{"compound": "R-3 NiTiO3(0001) on F-43m InAs(111)A", "method": "r2SCAN+rVV10 with HSE06 band edges", "valence offset (film less substrate) [eV]": -2.59, "conduction offset (film less substrate) [eV]": 1.29}
{"compound": "Y8GeSe3S3", "space_group": "R-3m", "method": "DFT (r2SCAN)", "field gradient Vzz (Ge) [×10²¹ V/m²]": -0.11, "field gradient's asymmetry (Ge)": 0.00, "quadrupole coupling size (Ge) [MHz]": 0.535, "highest NQR line (Ge) [MHz]": 0.089, "field gradient Vzz (Se) [×10²¹ V/m²]": -3.78, "field gradient's asymmetry (Se)": 0.38}
{"compound": "TaRhNiMn", "space_group": "I-4m2", "method": "DFT-PBEsol", "remark": "not the ground state", "lowest optical phonon at the zone centre (negative if imaginary) [cm⁻¹]": 159.0}
{"compound": "Na2Pt(OH)6 (disodium hexahydroxoplatinate)", "space_group": "P-3", "system": "n-type carriers", "method": "HSE06 + SOC", "Seebeck coefficient at 900 K (doping 1e+18 per cm³) [μV/K]": -784, "Seebeck coefficient at 900 K (doping 1e+19 per cm³) [μV/K]": -586, "Seebeck coefficient at 900 K (doping 1e+20 per cm³) [μV/K]": -388, "Seebeck coefficient at 900 K (doping 1e+21 per cm³) [μV/K]": -196}
{"compound": "BiCu3S3", "space_group": "P212121", "method": "DFT (r2SCAN)", "energy of formation [eV per atom]": -0.29, "measured": "formation enthalpy -209.9 kJ/mol (298 K, EMF)"}
{"compound": "Si2As2O7", "space_group": "P-1", "method": "r2SCAN+rVV10", "shear modulus [GPa]": 12.1, "Young's modulus [GPa]": 29.9, "Poisson ratio": 0.24, "density [g/cm³]": 3.36, "hydrostatic bulk modulus [GPa]": 12.4, "universal anisotropy index": 5.3}
{"compound": "BaIrZn3", "space_group": "Imma", "method": "DFT (r2SCAN)", "mean Bader basin volume (Ba) [Å³]": 27.7, "mean Bader basin volume (Ir) [Å³]": 26.9, "mean Bader basin volume (Zn) [Å³]": 19.3}
{"compound": "Ni2TaSn", "space_group": "P63/mmc", "method": "DFT (r2SCAN)", "quadrupole coupling size (Ta) [MHz]": 1308, "highest NQR line (Ta) [MHz]": 280, "field gradient Vzz (Sn) [×10²¹ V/m²]": 12.6, "field gradient's asymmetry (Sn)": 0.00}
{"compound": "Ge2Sn3ZnO6", "space_group": "P4mm", "system": "at 1 gigapascals", "method": "DD-PBE0", "calculated smallest direct gap [eV]": 1.749}
{"compound": "NbMo6S8", "space_group": "P-1", "method": "DFT (r2SCAN)", "remark": "the magnetic order is undecided", "net moment [μB per atom]": 0.07}
{"compound": "Ge7Sb", "space_group": "R3m", "method": "hybrid DFT (HSE06)", "remark": "doubtful: the cell and its end members may not have kept one structure", "energy of mixing from Sb and Ge in the R-3m structure [meV/atom]": 55.12}
{"compound": "FrPtSb", "space_group": "P21/c", "method": "r2SCAN+rVV10", "volume [Å³ per atom]": 34.9}